Computed values

Li2BAsO4 [Cc, #9], gap: HSE06, wavelength: 589, thickness: 500; an independent-particle absorption spectrum (r2SCAN, shifted to HSE06's gap); calculated optical absorption edge minus bandgap: 0.13 eV; polarization-dependent absorption edge shift: 0.06 eV; α(589 nm): 0.00 per μm; theoretical maximum solar cell efficiency for a film 500 nm thick: 0.0 %; optical constant n at 589 nm: 1.63; birefringence at 589 nm: 0.109
LiBO2 [P212121, #19], gap: HSE06, wavelength: 193, thickness: 500; an independent-particle absorption spectrum (r2SCAN, shifted to HSE06's gap); calculated optical absorption edge minus bandgap: 0.48 eV; optical constant n at 193 nm: 1.74; birefringence at 193 nm: 0.009
Na3Hg6Sn4F23 [P1], gap: G0W0, wavelength: 589, thickness: 500; an independent-particle absorption spectrum (r2SCAN, shifted to G0W0's gap); calculated optical absorption edge minus bandgap: 0.18 eV; optical constant n at 589 nm: 1.74; birefringence at 589 nm: 0.409
KCuThTeS2 [Cmcm], gap: HSE06, wavelength: 589, thickness: 500; an independent-particle absorption spectrum (r2SCAN, shifted to HSE06's gap); calculated optical absorption edge minus bandgap: 0.82 eV; polarization-dependent absorption edge shift: 0.08 eV; α(589 nm): 0.00 per μm; theoretical maximum solar cell efficiency for a film 500 nm thick: 4.4 %; optical constant n at 589 nm: 2.59; birefringence at 589 nm: 0.425
BaBC3N3 [R-3c, #167], gap: HSE06, wavelength: 589, thickness: 500; an independent-particle absorption spectrum (r2SCAN, shifted to HSE06's gap); calculated optical absorption edge minus bandgap: 0.05 eV; polarization-dependent absorption edge shift: 0.15 eV; α(589 nm): 0.00 per μm; theoretical maximum solar cell efficiency for a film 500 nm thick: 5.4 %; optical constant n at 589 nm: 2.21; birefringence at 589 nm: 0.514
InBiSe2I [R3m, #160], gap: HSE06, wavelength: 589, thickness: 500; an independent-particle absorption spectrum (r2SCAN+rVV10, shifted to HSE06's gap); calculated optical absorption edge minus bandgap: 0.06 eV; polarization-dependent absorption edge shift: 0.54 eV; α(589 nm): 3.04 per μm; theoretical maximum solar cell efficiency for a film 500 nm thick: 29.0 %; optical constant n at 589 nm: 3.56; birefringence at 589 nm: 0.221
elpasolite AlKCs2F6 [Fm-3m, #225], gap: HSE06, wavelength: 193, thickness: 500; an independent-particle absorption spectrum (r2SCAN, shifted to HSE06's gap); calculated optical absorption edge minus bandgap: 0.31 eV; polarization-dependent absorption edge shift: 0.00 eV; α(193 nm): 0.00 per μm; theoretical maximum solar cell efficiency for a film 500 nm thick: 0.0 %; optical constant n at 193 nm: 1.56; birefringence at 193 nm: 0.000
CdYCsSe3 [Cmcm, #63], gap: own, wavelength: 589, thickness: 500; r2SCAN+rVV10; calculated optical absorption edge minus bandgap: 0.11 eV; calculated Kane energy at the minimum direct band gap: 1.40 eV; polarization-dependent absorption edge shift: 0.07 eV; α(589 nm): 0.00 per μm; theoretical maximum solar cell efficiency for a film 500 nm thick: 7.6 %; optical constant n at 589 nm: 2.58